First-principles data

crystal & space group & case & theory & remark & result \\
\hline
Te₂SO₇ & Pmn2₁ & Sn replacing Te, in the growth that favours it most & r²SCAN+rVV10 with HSE06 band edges & further charges may be stable & energy of formation for net charge -1 with the electron chemical potential at the VBM 4.16 eV; energy of formation for net charge -2 with the electron chemical potential at the VBM 6.99 eV \\
scheelite-type rubidium periodate & - & Sr replacing Rb, in equilibrium with the phases into which the crystal would decompose & r²SCAN with HSE06 band edges & further charges may be stable & energy of formation for net charge +1 with the electron chemical potential at the VBM -2.67 eV \\
Ruddlesden-Popper barium orthostannate & I4/mmm & Cl replacing O, site 4e at 0 0 0.16, in the growth that favours it most & r²SCAN with HSE06 band edges & further charges may be stable & energy of formation for net charge -1 with the electron chemical potential at the VBM 7.73 eV \\
AlGaP₂ & R3m & Si replacing Ga, in the growth that favours it most & r²SCAN with HSE06 band edges & - & energy of formation for net charge +1 with the electron chemical potential at the VBM -1.07 eV; energy of formation for net charge 0 with the electron chemical potential at the VBM 1.14 eV; energy of formation for net charge -1 with the electron chemical potential at the VBM 3.69 eV \\
PtIn6Ge2O9 & Fm-3m & interstitial O, in the growth that favours it most & r²SCAN with HSE06 band edges & - & energy of formation for net charge -2 with the electron chemical potential at the VBM 5.97 eV \\
wurtzite aluminum antimonide & - & Si replacing Al, in the growth that favours it most & r²SCAN+rVV10 with HSE06 band edges & - & energy of formation for net charge +1 with the electron chemical potential at the VBM 0.18 eV; energy of formation for net charge 0 with the electron chemical potential at the VBM 1.47 eV; energy of formation for net charge -1 with the electron chemical potential at the VBM 2.78 eV; energy of formation for net charge -2 with the electron chemical potential at the VBM 4.87 eV \\
KZn4P3 & R-3m & Zn vacancy, site 6c at 0 0 0.2, in the growth that favours it most & r²SCAN with HSE06 band edges & - & energy of formation for net charge +2 with the electron chemical potential at the VBM 1.29 eV; energy of formation for net charge 0 with the electron chemical potential at the VBM 0.79 eV; energy of formation for net charge -2 with the electron chemical potential at the VBM 1.39 eV \\
BiSrO₃ & C2/c & F replacing O, site 8f at 0.08 0.23 0.06, in equilibrium with the phases into which the crystal would decompose & r²SCAN with HSE06 band edges & further charges may be stable & energy of formation for net charge +1 with the electron chemical potential at the VBM 0.14 eV; energy of formation for net charge -1 with the electron chemical potential at the VBM 2.34 eV \\
AlCd₂AgTe₄ & I4̄2m & Li replacing Cd, in the growth that favours it most & r²SCAN+rVV10 with HSE06 band edges & - & energy of formation for net charge +1 with the electron chemical potential at the VBM 1.40 eV; energy of formation for net charge 0 with the electron chemical potential at the VBM 0.86 eV; energy of formation for net charge -1 with the electron chemical potential at the VBM 0.92 eV \\
Zn₂CdMg₂Te₅ & I4̄m2 & Nd replacing Cd, in the growth that favours it most & r²SCAN+rVV10 with HSE06 band edges & - & energy of formation for net charge +1 with the electron chemical potential at the VBM 0.37 eV; energy of formation for net charge 0 with the electron chemical potential at the VBM 2.40 eV; energy of formation for net charge -1 with the electron chemical potential at the VBM 4.61 eV; energy of formation for net charge -2 with the electron chemical potential at the VBM 7.37 eV; energy of formation for net charge -3 with the electron chemical potential at the VBM 9.94 eV \\
Ba₂P₂TeO₉ & P1̄ & F replacing O, site 2i at 0.04 0.71 0.35, in the growth that favours it most & r²SCAN with HSE06 band edges & further charges may be stable & energy of formation for net charge +1 with the electron chemical potential at the VBM -1.85 eV \\
Hg₂Ge₂AsP₃ & C2 & vacancy on the P sublattice, site 4c at 0.25 0.24 0.28, in the growth that favours it most & r²SCAN with HSE06 band edges & further charges may be stable & energy of formation for net charge 0 with the electron chemical potential at the VBM 1.68 eV; energy of formation for net charge -1 with the electron chemical potential at the VBM 1.82 eV; energy of formation for net charge -2 with the electron chemical potential at the VBM 2.82 eV \\